Computed values

NbAg3Te4 [P-43m, No. 215] by r²SCAN+rVV10 => calculated smallest direct band-gap energy Eg,dir 1.56 eV, calculated band-gap energy (incl. SOC) 1.09 eV
NaZr2As3O12 [R-3c, No. 167] by HSE => calculated smallest direct band-gap energy Eg,dir 5.98 eV, calculated band-gap energy (incl. SOC) 5.98 eV